Calculated properties

Calculations on RbVO2(SO4) [P212121] with r²SCAN yield a distance to the next valence band of 0.00 eV. With r2SCAN+rVV10, we obtain for SrLa2Se4 [Pnma] a distance to the next valence band of 0.00 eV. Calculations on Lu2GeO5 [C2/c] with r²SCAN yield a distance to the next valence band of 0.14 eV. Calculations on RbGe3NbO9 [P-6c2] with r²SCAN yield a distance to the next valence band of 0.01 eV. Calculations on CaMg2Al2N4 [Cm] with r²SCAN yield a distance to the next valence band of 0.35 eV. Calculations on Nb3TeCl7 [P-3m1] with r2SCAN+rVV10 yield a distance to the next valence band of 0.00 eV. Calculations on Ca2IrH5 [I4mm] with r²SCAN yield a distance to the next valence band of 2.27 eV. Calculations on NaSc(HPO4)2 [Cc] with r²SCAN yield a distance to the next valence band of 0.00 eV.